Computed values

When a neutral Y-site vacancy (V_Y) (8-fold site) in Y5Sb3 [P63/mcm] (32-atom cell) is calculated with DFT (PBEsol), the density of states within about 0.4 eV of the Fermi level is 0.752 states/eV per atom.
When TmSI [Pmmn] is calculated with hybrid DFT (HSE06) (remark: 4f levels left out), the theoretical least direct gap is 3.46 eV, the theoretical band gap with spin-orbit coupling is 3.27 eV and the theoretical least direct gap with spin-orbit coupling is 3.27 eV.
We ran r2SCAN+rVV10 on RbLiNbCl6 [P-31c] and found that its field gradient's asymmetry (Nb) is 0.00, its quadrupole coupling size (Nb) is 127 MHz, its highest NQR line (Nb) is 21.2 MHz, its field gradient Vzz (Cl) is 8.06 ×10²¹ V/m², its field gradient's asymmetry (Cl) is 0.39 and its quadrupole coupling size (Cl) is 15.9 MHz.
When ilmenite NiTiO3 (+3% uniaxial strain along [1-100]) is calculated with DFT (PBEsol) (remark: not the ground state), the lowest optical phonon at the zone centre (negative if imaginary) is 190.1 cm⁻¹.
We ran r2SCAN+D3(BJ) on NbMo3Se6Te2 [P3m1] and found that its lattice constant a is 3.398 Å, its lattice constant c is 26.40 Å, its density is 6.980 g/cm³ and its mean distance to the nearest neighbour is 2.579 Å.
When ZnSi64 [P-43m] is calculated with hybrid DFT (HSE06), the theoretical band gap with spin-orbit coupling is 0.16 eV.
We ran DFT (r2SCAN) on Zr7Sn [Fm-3m] and found that its permittivity at 633 nm (ε1) is -2.0 and its permittivity at 633 nm (ε2) is 16.
When AlPb deposited on amorphous SiO2 is calculated with DFT (r2SCAN) (remark: a learned potential made the glass), the effective work function is 3.830 eV, the work function of the parted electrode is 3.832 eV and the unrelaxed work of separation is 0.175 J/m².
When the (010) surface of MgZn2S2Te [Imm2] (10.2 Å film) is calculated with hybrid DFT (HSE06), the surface electron affinity is 3.44 eV.
We ran DFT (r2SCAN) on FeIr3 [P4/mmm] and found that its colour CIELAB (L*) is 87, its colour CIELAB (a*) is 1, its colour CIELAB (b*) is 1 and its colour CIELAB (C*) is 1.
When V4GaPb [P4/mmm] is calculated with DFT (PBEsol), the density of states within about 0.2 eV of the Fermi level is 0.653 states/eV per atom, the shear modulus (Hill average) is 82.00 GPa, the Young's modulus (Hill average) is 209.2 GPa, the elastic constant C11 is 250.2 GPa, the elastic constant C12 is 133.0 GPa and the elastic constant C13 is 100.6 GPa.
When Y2RhIr3P4 [P-4m2] is calculated with DFT (r2SCAN), the states at the Fermi level is 0.42 per eV per atom.